Computed values

## triclinic H2AlBr5 (No. 1)
r2SCAN+D3(BJ) results
unit cell volume: 219.6 Å³
number of atoms in the cell: 8